{"formula": "Cu6Sn5 IMC", "xc": "r2SCAN", "relative volume change upon formation from the pure elements [%]": -5.93, "formation energy relative to the pure elements [kJ/mol]": -40.8, "signed distance to the convex hull of competing phases (negative if stable) [kJ/mol]": 9.1, "elastic modulus (E) [GPa]": 119, "bulk modulus B [GPa]": 94, "isotropic shear modulus G [GPa]": 46}
{"formula": "Pt2Al3 with Pd on 1 of 8 Pt sites", "xc": "r2SCAN", "relative volume change upon formation from the pure elements [%]": 1.84, "formation energy relative to the pure elements [eV/atom]": -1.05, "signed distance to the convex hull of competing phases (negative if stable) [eV/atom]": 0.00101}
{"formula": "doubly substituted NiSn (Ni → Co at 1 of 10 Ni sites, Sn → Al at 2 of 10 Sn sites)", "xc": "r2SCAN", "remark": "it fails the test of stability", "relative volume change upon formation from the pure elements [%]": -8.39, "formation energy relative to the pure elements [eV/atom]": -0.224, "signed distance to the convex hull of competing phases (negative if stable) [eV/atom]": 0.11}
{"formula": "doubly substituted AuSn (Au → Zn at 1 of 10 Au sites, Sn → In at 3 of 10 Sn sites)", "xc": "r2SCAN", "relative volume change upon formation from the pure elements [%]": 1.76, "formation energy relative to the pure elements [eV/atom]": -0.212, "signed distance to the convex hull of competing phases (negative if stable) [eV/atom]": 0.0080}